DFT results

NiRhPtAl (I$\bar{4}$m2, #119) by r2SCAN + SOC -> spin magnetization 0.32 T
CuPdF$_{4}$ (P2$_{1}$/c, #14) by r2SCAN + SOC -> spin magnetization 0.15 T
CeCo₄B (#191) by r2SCAN + SOC -> spin magnetization 0.52 T [measured: saturation moment per atom 0.298 μB (CeCo4B type)]
NiCu$_{3}$ (R$\bar{3}$m, #166) by r2SCAN + SOC -> spin magnetization 0.09 T